{"formula": "La2Cu7Al3 intermetallic", "sg": "P2/m", "xc": "r2SCAN", "magnetic moment per formula unit [μB]": 0.00}
{"formula": "MgHfBr6 (magnesium hafnium bromide)", "sg": "P-31c", "xc": "r²SCAN+rVV10", "magnetic moment per formula unit [μB]": 0.00}
{"formula": "rhombohedral SmOF", "xc": "r2SCAN", "remark": "4f moments left out", "magnetic moment per formula unit [μB]": 0.00}
{"formula": "MnZrGeN3", "sg": "Pm", "xc": "r2SCAN", "magnetic moment per formula unit [μB]": 0.00}
{"formula": "VCl3", "sg": "R-3", "xc": "HSE06", "magnetic moment per formula unit [μB]": 2.0}
{"formula": "filled skutterudite LaOs4Sb12", "xc": "vdW-DF-cx", "magnetic moment per formula unit [μB]": 0.00}
{"formula": "PbLa2S4 (lead lanthanum sulfide)", "sg": "I-42d", "xc": "r²SCAN+rVV10", "magnetic moment per formula unit [μB]": 0.00}
{"formula": "Mg3CdSe4 (magnesium cadmium selenide)", "sg": "C2/m", "xc": "r²SCAN+rVV10", "magnetic moment per formula unit [μB]": 0.00}